* alpha-manganese(II) sulfide: r²SCANh conventional cell volume 140.1 Å³, number of formula units Z 4
* HfCaO2F2 (space group R3m): PBE unit cell volume (hexagonal axes) 226.0 Å³, number of atoms in the cell 18, volume per atom 12.55 Å³
* InGa2N3 (space group P3m1): PBEsol volume of the unit cell 76.23 Å³, number of atoms in the cell 6
* ordered MgSe0.8S0.2 (space group Immm): r²SCAN+rVV10 volume of the unit cell 394.4 Å³, number of atoms in the cell 20, volume per atom 19.72 Å³